| Formula | Symmetry | Theory | Unit cell volume [Å³] | Number of atoms in the cell |
|---|---|---|---|---|
| Zn4ZrSrSi4 | P4mm | GGA-PBE | 179.8 | 10 |